GGA-PBE predicts that CuAlTe2 (space group P3m1) has a unit cell volume (4 atoms) of 114.3 Å³ and a volume per atom of 28.58 Å³.
MACE-MPA-0 (machine-learned potential) predicts that Al2InGa3N3P3 (space group P31m) has a unit cell volume of 192.0 Å³ and a number of atoms in the cell of 12.
r²SCAN+D4 predicts that InAsS4 (space group I-4) has a unit cell volume of 306.5 Å³ and a number of formula units Z of 2.
r²SCAN gives ZrRuO4 (space group P-1) a unit cell volume (72 atoms) of 807.1 Å³ and a volume per atom of 11.21 Å³.
r²SCAN+rVV10 predicts that HgI4 (space group Cmcm) has a unit cell volume (Z = 4) of 825.6 Å³.
r²SCAN+rVV10 gives K2TlBiCl6 (space group P2_1) a unit cell volume of 614.2 Å³, a number of atoms in the cell of 20 and a volume per atom of 30.71 Å³.
AM05 predicts that Mo3Ru (space group P4/mmm) has a unit cell volume of 59.79 Å³, a number of atoms in the cell of 4 and a volume per atom of 14.95 Å³.
r²SCAN predicts that Mg3NiIn (space group C2/m) has a unit cell volume of 422.8 Å³, a number of atoms in the cell of 20 and a volume per atom of 21.14 Å³.
r²SCAN predicts that WPd2 (space group Immm) has a unit cell volume of 88.96 Å³, a number of atoms in the cell of 6 and a volume per atom of 14.83 Å³.
MACE-MPA-0 (machine-learned potential) gives PtNiSi2 (space group Pmn21) a unit cell volume (8 atoms) of 110.4 Å³.
r²SCAN+rVV10 predicts that RhTeCl (space group C2/m) has a unit cell volume (12 atoms) of 279.2 Å³ and a volume per atom of 23.27 Å³.
r²SCAN+U predicts that Mg8Mo16O31N (space group P1) has a unit cell volume (56 atoms) of 677.6 Å³.
PET-OMat-S (machine-learned potential) gives SnPb3STeSe2 (space group Pmm2) a unit cell volume of 244.3 Å³ and a number of atoms in the cell of 8.
SevenNet-l3i5 (machine-learned potential) gives NiV2 (space group Fm-3m) a unit cell volume of 170.7 Å³, a number of formula units Z of 4 and a volume per atom of 14.22 Å³.
r²SCAN gives Pr2Rh5B4 (space group Fmmm) a unit cell volume (Z = 4) of 620.0 Å³.
BEEF-vdW gives Zn3BiI3 (space group Pm) a unit cell volume of 270.6 Å³ and a number of atoms in the cell of 7.
PET-OMat-S (machine-learned potential) gives Mg2BiSbN4 (space group I-4m2) a unit cell volume (16 atoms) of 203.8 Å³ and a volume per atom of 12.74 Å³.
MACE-MPA-0 (machine-learned potential) gives W3SO12 (space group Pmmm) a unit cell volume (16 atoms) of 208.4 Å³ and a volume per atom of 13.03 Å³.
PET-OMAD-S (machine-learned potential) gives LiCoSe2 (space group R-3m) a unit cell volume (hexagonal axes) of 194.0 Å³ and a number of atoms in the cell of 12.
r²SCAN predicts that BaLaON (space group Pca2_1) has a unit cell volume (Z = 4) of 374.4 Å³.
HSE06 gives CdTaSbO6 (space group P312) a unit cell volume of 116.4 Å³, a number of atoms in the cell of 9 and a volume per atom of 12.93 Å³.
r²SCAN+rVV10 predicts that Pb2SeTe (space group R3m) has a unit cell volume (hexagonal axes) of 966.9 Å³ and a number of formula units Z of 6.
r²SCAN+D4 gives Ag2PSe3 (space group R-3) a unit cell volume (hexagonal axes, Z = 6) of 806.4 Å³.
LDA predicts that GeSi4 (space group C2/m) has a unit cell volume of 399.2 Å³ and a number of formula units Z of 4.
r²SCAN predicts that ScMgAu (space group Pnma) has a unit cell volume of 236.4 Å³ and a number of atoms in the cell of 12.
GFN1-xTB (tight binding) gives Ga3AlP2As2 (space group Pmm2) a unit cell volume (8 atoms) of 181.8 Å³.
PET-MAD-S 1.6+D3(BJ) (machine-learned potential) predicts that Al7P3AsSb3 (space group R3m) has a unit cell volume (hexagonal axes) of 1014 Å³, a number of atoms in the cell of 42 and a volume per atom of 24.13 Å³.
r²SCAN gives alpha-PbO2-type GeO2 a unit cell volume of 109.6 Å³ and a number of atoms in the cell of 12.
r²SCAN predicts that CaNi3B (space group Pm-3m) has a unit cell volume (5 atoms) of 62.65 Å³.
r²SCAN gives Na2Pd(CN)4 (space group P-1) a unit cell volume of 188.3 Å³, a number of formula units Z of 1 and a volume per atom of 17.12 Å³.
r²SCAN+rVV10 predicts that CuBr-IV (space group P4/nmm) has a unit cell volume (4 atoms) of 85.36 Å³.
r²SCAN predicts that PuNbO4 (space group C2/c) has a unit cell volume (24 atoms) of 315.4 Å³.